r2SCAN+SOC predicts that orthorhombic TaFeCo (Imma) has a spin magnetisation of 0.94 T.
r2SCAN+SOC predicts that rhombohedral Ba6Co2ON6 (R-3) has a spin magnetisation of 0.22 T.
r2SCAN+SOC gives tetragonal Zr5Co4Ru (P4/mmm) a spin magnetisation of 0.29 T.
r2SCAN+SOC gives NiPd3 (Pmm2) a spin magnetisation of 0.40 T.
r2SCAN+SOC predicts that rhombohedral HfV2Fe9 (R-3m) has a spin magnetisation of 1.18 T.
r2SCAN+SOC gives tetragonal Fe7Ge (I4/mmm) a spin magnetisation of 2.23 T.
r2SCAN+SOC gives Ni2Pd3Cu (P4/mmm) a spin magnetisation of 0.39 T.
r2SCAN+SOC predicts that tetragonal BaNiRuAs2 (I-4m2) has a spin magnetisation of 0.06 T.